Simulation summary

Formula & Space group & System & Functional & Remark & Result \\
\hline
Zn-Sn-In-O glass (cation ratio Zn:Sn:In = 38:37:25) & - & - & r2SCAN+rVV10 & a learned potential made the glass & density 6.42 g/cm³ \\
monoclinic AcBi₃S₆ & P2₁/m & (1 0 1̄) surface & r2SCAN+rVV10 & - & surface energy 0.44 J/m² \\
pyrite-type manganese ditelluride & - & - & MS2 & in its own antiferromagnetic order & net magnetic moment 0.00 μB per atom \\
monoclinic sodium zinc orthosilicate & Pc & - & r²SCAN & signs depend on the cell's orientation & piezoelectric stress coefficient (e11) -0.86 C/m²; piezoelectric stress coefficient (e12) 0.33 C/m²; piezoelectric stress coefficient (e13) 0.53 C/m²; piezoelectric stress coefficient (e15) 0.01 C/m²; piezoelectric stress coefficient (e24) -0.04 C/m²; piezoelectric stress coefficient (e26) 0.32 C/m² \\
monoclinic MnInTiSe₃ & P2₁/m & - & r²SCAN & - & elastic constant (C44) 7.7 GPa; elastic constant (C55) 20.6 GPa; elastic constant (C66) 28.5 GPa; elastic constant (C15) 1.4 GPa; elastic constant (C25) 1.6 GPa; elastic constant (C35) 1.4 GPa \\
tetragonal LaYCr₂O₈ & I4̄m2 & - & r2SCAN+U & - & other spins edge below the valence band top 2.18 eV; other spins edge above the conduction band bottom 0.74 eV \\
cubic Y₂Ni₂O₇ & Fd3̄m & - & r²SCAN & - & lattice constant a 9.807 Å \\
monoclinic Ce₂TaMoN₆ & P2₁/c & - & r²SCAN & - & nearest neighbours (Mo–N) 2.02 Å; nearest neighbours (Ta–N) 2.06 Å; nearest neighbours (Ce–N) 2.35 Å \\
cubic Sr₇LaTi₈O₂₄ & Pm3̄m & spin-restricted & r²SCAN & - & formation energy -3.49 eV per atom \\
TiNi4Sn3 & I4/mmm & - & BEEF-vdW & - & volume 15.7 Å³ per atom \\
InSn2S4 & Cmmm & - & r²SCAN & - & width of hyperbolic range 0.03 eV; mean interband ε2 from 800 to 2500 nm 1.3 \\
triclinic CsGdCl₄ & P1̄ & - & HSE & - & calculated least direct gap 5.91 eV \\
orthorhombic Ba₆Mg₇H₂₆ & Immm & - & r²SCAN & - & distance to the next valence band 0.32 eV \\
orthorhombic Cu₂Sc₂O₅ & Pna2₁ & (0 0 1) surface, half a plane of O termination above Cu, from the bulk band edges & r²SCAN & - & surface ionization energy 6.05 eV \\
monoclinic CoNi₄Cu₅ & C2/m & - & r²SCAN & - & net magnetic moment 0.38 μB per atom \\
MnPdN2 & I-42d & - & PET-OMat-S (machine-learned potential) & - & bulk modulus 198 GPa \\
Ta₄N₅(001) (I4/m)/RuSi(100) (P2₁3) interface & - & - & r2SCAN+rVV10 with HSE06 band edges & this method failed a lab check: a barrier's change between two metals on one substrate & electron barrier 0.44 eV; hole barrier 0.26 eV \\
monoclinic Sr₂Zr₃O₈ & C2/m & - & MACE-MPA-0 (machine-learned potential) & - & volume 15.9 Å³ per atom \\
hexagonal CaGa₂P₂ & P6₃/mmc & - & GW (G0W0@r2SCAN) & - & calculated band gap 1.02 eV \\
HfZrCo2Zn & Imm2 & - & r²SCAN & - & formation energy -0.28 eV per atom \\
monoclinic LaAu₂Sn₂ & P2₁/m & - & r²SCAN & - & nearest neighbours (Au–Sn) 2.66 Å; nearest neighbours (La–Au) 3.27 Å \\
NaTlO2 & R-3m & - & r²SCAN & - & highest polar longitudinal frequency 468 cm-1 \\
ScZnGa & P-6m2 & - & r²SCAN & - & spin polarisation at Fermi level -10 % \\
largely disordered AlPd on amorphous ZrO2 with 7 O/nm² between them & - & - & r²SCAN & a learned potential made the glass; this method failed its lab check & effective work function 4.110 eV \\
trigonal Ni₃CoTe₈ & P3̄m1 & - & r²SCAN & - & formation energy -0.22 eV per atom \\
tetragonal PbSc₄Te₃ & I4/mmm & - & r²SCAN & - & volume 25.8 Å³ per atom \\
cubic Bi₂Pt & Fm3̄m & - & PET-OMAD-S (machine-learned potential) & - & formation energy -0.22 eV per atom \\
orthorhombic Sr₂Cu₂O₅ & Pbam & - & HSE & - & calculated least direct gap 0.76 eV; density 5.72 g/cm³; energy above competing phases 136 meV/atom \\
monoclinic K₁₂WO₆ & P2₁/c & - & r²SCAN & - & formation energy -1.26 eV per atom \\
Ba2PtSi & R3m & - & SCAN & - & density of states within about 0.2 eV of the Fermi level 0.751 states/eV per atom; mean Fermi velocity 2.808 10⁵ m/s \\
Pb2MgWO6 & Pnma & at 300 K & r²SCAN & - & frequency below which heat is carried in 100 nm grains (50%) 54 cm-1; frequency below which heat is carried in 100 nm grains (90%) 343 cm-1 \\
orthorhombic Nb₁₂PdIn₃ & Pmmm & - & r²SCAN & - & formation energy -0.08 eV per atom \\